Y3Fe6CoNi2 [R-3m] by r2SCAN -> energy above the convex hull 91 meV/atom, atomization energy per atom 4.62 eV/atom, density of states at the Fermi energy 0.57 per eV per atom, γ_bare 16.0 mJ/(mol K²), theoretical density 6.99 g/cm^3